Computed values

C7H2Ag2O6 (C2/c), holes by r2SCAN + SOC → 900 K Seebeck coefficient when doped to 1e+18 carriers per cubic centimeter 756 μV/K, 900 K Seebeck coefficient when doped to 1e+19 carriers per cubic centimeter 558 μV/K, 900 K Seebeck coefficient when doped to 1e+20 carriers per cubic centimeter 361 μV/K, 900 K Seebeck coefficient when doped to 1e+21 carriers per cubic centimeter 169 μV/K
CsSm(CO3)2 (C2/c), Ba on Cs's site by r2SCAN with HSE06 band edges (remark: further charges may be stable) → no. of unpaired e⁻ (charge +1) 0.00, no. of unpaired e⁻ (charge 0) 1